Calculated properties

When Sr2BiGaSe5 in Cmc21 (at 600 K) is calculated with r2SCAN+rVV10, the median group velocity of heat-carrying phonons along the direction of highest thermal conductivity is 1.2 km s⁻¹ and the median τph (heat carriers, highest-κ direction) is 3.2 ps.
We ran r2SCAN on Si(SeO3)2 in P21/c (at 300 K) and found that its median group speed of heat-carrying modes in the direction of poorest heat conduction is 2.0 km s⁻¹ and its median lifetime of the phonons responsible for heat conduction along the hardest heat-flow direction is 22 ps.
We ran r2SCAN on NdOCl in P4/nmm (at 600 K) and found that its median group speed of heat-carrying modes in the direction of poorest heat conduction is 1.7 km s⁻¹ and its median lifetime of the phonons responsible for heat conduction along the hardest heat-flow direction is 4.3 ps.
When MgSrBaSbP in Cmc21 (600 K) is calculated with r2SCAN+rVV10, the median group speed of heat-carrying modes in the direction of poorest heat conduction is 1.5 km s⁻¹ and the median lifetime of the phonons responsible for heat conduction along the hardest heat-flow direction is 11 ps.
We ran r2SCAN on MnBaO2Se in Cmcm (300 K) and found that its median group velocity of heat-carrying phonons along the direction of highest thermal conductivity is 4.9 km s⁻¹ and its median τph (heat carriers, highest-κ direction) is 3.2 ps.
We ran r2SCAN on CuB2S4O16 in P-1 (at 300 K) and found that its thermal-conductivity-weighted median phonon group velocity is 2.4 km s⁻¹.
We ran r2SCAN+rVV10 on KMnSb in P4/nmm (at 300 K) and found that its median group speed of heat-carrying modes in the direction of poorest heat conduction is 1.1 km s⁻¹ and its median lifetime of the phonons responsible for heat conduction along the hardest heat-flow direction is 26 ps.
When La2OS2 in Pnma (600 K) is calculated with r2SCAN, the median group speed of heat-carrying modes in the direction of poorest heat conduction is 1.5 km s⁻¹ and the median lifetime of the phonons responsible for heat conduction along the hardest heat-flow direction is 11 ps.
We ran r2SCAN on BeLiAs in P4/nmm (300 K) and found that its median group speed of heat-carrying modes in the direction of poorest heat conduction is 2.6 km s⁻¹ and its median lifetime of the phonons responsible for heat conduction along the hardest heat-flow direction is 20 ps.
We ran r2SCAN on K2MgC2O6 in R-3m (300 K) and found that its thermal-conductivity-weighted median phonon group velocity is 3.0 km s⁻¹.
We ran r2SCAN+U on ZnCo3O7 in R-3 (at 600 K) and found that its median group speed of heat-carrying modes in the direction of poorest heat conduction is 3.1 km s⁻¹ and its median lifetime of the phonons responsible for heat conduction along the hardest heat-flow direction is 25 ps.
When CrRhBr6 in C2 (at 300 K) is calculated with r2SCAN+U+rVV10, the median group velocity of heat-carrying phonons along the direction of highest thermal conductivity is 1.5 km s⁻¹ and the median τph (heat carriers, highest-κ direction) is 16 ps.
We ran r2SCAN on Ag2PdO2 in Immm (at 300 K) and found that its median group speed of heat-carrying modes in the direction of poorest heat conduction is 1.1 km s⁻¹ and its median lifetime of the phonons responsible for heat conduction along the hardest heat-flow direction is 2.8 ps.
When BaB2Se4 in Cc (300 K) is calculated with r2SCAN+rVV10, the median group speed of heat-carrying modes in the direction of poorest heat conduction is 1.6 km s⁻¹ and the median lifetime of the phonons responsible for heat conduction along the hardest heat-flow direction is 10 ps.
When SnSrS3 in Pnma (300 K) is calculated with r2SCAN, the median group velocity of heat-carrying phonons along the direction of highest thermal conductivity is 1.8 km s⁻¹ and the median τph (heat carriers, highest-κ direction) is 5.8 ps.
When Bi2TbO4Br in P4/mmm (300 K) is calculated with r2SCAN, the median group speed of heat-carrying modes in the direction of poorest heat conduction is 1.5 km s⁻¹ and the median lifetime of the phonons responsible for heat conduction along the hardest heat-flow direction is 46 ps.